First-principles data

compound, symmetry, method, mean bond length between the Zr site and its 4 nearest neighbours [Å]
ZnAl2ZrN4, Pm, DFT-HSE06, 2.046